{"formula": "VFeIrPt", "sg": "Pmmm, no. 47", "xc": "vdW-DF2", "remark": "doubtful", "volume of the conventional unit cell [Å³]": 60.13, "number of formula units Z": 1}